Computed values

* Mg2Zr2Zn (I4/mmm): DFT (r2SCAN) worst-axis resistivity scaling figure of merit ρ_0 × λ 80.4 ×10⁻¹⁶ Ω m²
* KTiF2Br2 (P4/mmm): PBEsol+DMFT maximum dynamically screened moment of a d shell in the paramagnetic state 0.983 μB, largest instantaneous d-shell magnetic moment 1.269 μB